{"compound": "Pnma PtSi(101) on Pnma LaGaO3(001)", "method": "r2SCAN+rVV10", "minimum interfacial distance [angstrom]": 1.70, "interfacial dipole [eV]": 0.65}
{"compound": "cubic LaRh2(100)/hexagonal MgTe(11-20)", "method": "r2SCAN+rVV10", "minimum interfacial distance [angstrom]": 2.57, "interfacial dipole [eV]": -0.724}
{"compound": "P63/mmc Ho(10-10) on Pna21 MgGeN2(010)", "method": "r2SCAN+rVV10", "minimum interfacial distance [angstrom]": 2.21, "interfacial dipole [eV]": -0.01}
{"compound": "orthorhombic NiSb2(010)/orthorhombic CaSc2O4(001)", "method": "r2SCAN+rVV10", "minimum interfacial distance [angstrom]": 2.05, "interfacial dipole [eV]": 0.89}
{"compound": "cubic LaZn(110)/monoclinic Y2SiO5(20-1)", "method": "r2SCAN+rVV10", "minimum interfacial distance [angstrom]": 2.34, "interfacial dipole [eV]": 0.57}
{"compound": "cubic VH2(111)/orthorhombic YScO3(100)", "method": "r2SCAN+rVV10", "minimum interfacial distance [angstrom]": 2.01, "interfacial dipole [eV]": 1.18}
{"compound": "P63/mcm Hf5Al3N(10-10) on Fddd Sc2Te3(001)", "method": "r2SCAN+rVV10", "minimum interfacial distance [angstrom]": 2.76, "interfacial dipole [eV]": 0.20}
{"compound": "Pm-3m VIr3(111) on P63/mmc BN(0001)", "method": "r2SCAN+rVV10", "minimum interfacial distance [angstrom]": 3.46, "interfacial dipole [eV]": 0.94}